Mg3Ti2Al18 (space group Fd-3m) / DFT (r2SCAN) / mean phonon frequency ⟨ω⟩ for Mg atoms: 169 cm^-1 / mean phonon frequency ⟨ω⟩ for Ti atoms: 299 cm^-1 / mean phonon frequency ⟨ω⟩ for Al atoms: 237 cm^-1
F2 Mg1 O6 S2 (space group P-3) / r²SCAN+rVV10 / mean phonon frequency ⟨ω⟩ for Mg atoms: 319 cm^-1 / mean phonon frequency ⟨ω⟩ for S atoms: 701 cm^-1 / mean phonon frequency ⟨ω⟩ for O atoms: 534 cm^-1 / mean phonon frequency ⟨ω⟩ for F atoms: 364 cm^-1
As1 Dy1 Se1 (space group Pnma) / DFT (r2SCAN) / arithmetic mean of the phonon frequencies: 136 cm^-1 / Debye temperature θD from the average phonon frequency: 261 K / widest phononic band gap: 0 cm^-1 / vibrational zero-point energy: 25.3 meV atom⁻¹ / specific heat capacity at constant volume cV (T = 298 K): 0.227 J/g·K
Ga1 K3 S3 (space group P2₁/c) / r²SCAN+rVV10 / mean phonon frequency ⟨ω⟩ for K atoms: 111 cm^-1 / mean phonon frequency ⟨ω⟩ for Ga atoms: 184 cm^-1 / mean phonon frequency ⟨ω⟩ for S atoms: 206 cm^-1
In2RhS4 (space group Imma) / DFT (r2SCAN) / mean phonon frequency ⟨ω⟩ for In atoms: 112 cm^-1 / mean phonon frequency ⟨ω⟩ for Rh atoms: 169 cm^-1 / mean phonon frequency ⟨ω⟩ for S atoms: 252 cm^-1
Ag2 B1 Ga1 O4 (space group I-4) / DFT (r2SCAN) / mean phonon frequency ⟨ω⟩ for Ag atoms: 85 cm^-1 / mean phonon frequency ⟨ω⟩ for Ga atoms: 244 cm^-1 / mean phonon frequency ⟨ω⟩ for B atoms: 762 cm^-1 / mean phonon frequency ⟨ω⟩ for O atoms: 484 cm^-1